DFT results

Ca2AlTaO6 (P21/c) by HSE06 → volume of the conventional unit cell 221.2 Å³, number of formula units Z 2
YSc2N3 (I4/mmm) by PET-OMAD-S (machine-learned potential) → volume of the conventional unit cell (12 atoms) 147.4 Å³
cubic Co3O4 by rVV10 → volume of the conventional unit cell 542.1 Å³, number of formula units Z 8, volume per atom 9.680 Å³
InGaS2 (R3m) by vdW-DF-cx → volume of the conventional unit cell (hexagonal axes) 288.8 Å³, number of formula units Z 3
CaZn3O4 (Pm) by PBE → volume of the conventional unit cell (8 atoms) 109.0 Å³
Pb2SnSSe2 (P-3m1) by TPSSh → volume of the conventional unit cell 167.1 Å³, number of formula units Z 1
AcS2 (P4bm) by r2SCAN → volume of the conventional unit cell (24 atoms) 615.4 Å³
In8Ga2Sn (C2/m) by r2SCAN → volume of the conventional unit cell (22 atoms) 558.1 Å³, volume per atom 25.37 Å³
α-quartz GeO2 (P3121) by PBE → volume of the conventional unit cell (Z = 3) 129.1 Å³, volume per atom 14.34 Å³
Ge3Sn2S3Se7 (P3m1) by rev-vdW-DF2 → volume of the conventional unit cell 348.6 Å³, number of formula units Z 1
C12H22CdCl2N4S2 (P-1) by r²SCAN+rVV10 → volume of the conventional unit cell (Z = 1) 445.9 Å³
SrCaIr4Ge4 (Cmmm) by vdW-DF-C09 → volume of the conventional unit cell 367.1 Å³, number of atoms in the cell 20